DFT results

Task: estimate the DFT (PBEsol) result for RbKAuSb (space group P21/m).
Answer: cell volume V 276.0 Å³, number of atoms in the cell 8 and volume per atom 34.50 Å³

Task: estimate the DFT (PBEsol) result for LiZrSe2 (space group I41/amd).
Answer: cell volume V 307.2 Å³ and number of formula units Z 4

Task: estimate the r²SCAN+U result for Rb2TlNpBr6 (space group P21/c).
Answer: cell volume V (20 atoms) 794.6 Å³ and volume per atom 39.73 Å³

Q: What does r²SCAN+rVV10 give for LiAlSe2 (space group I-42d)?
A: The cell volume V (16 atoms) is 365.9 Å³ and the volume per atom is 22.87 Å³.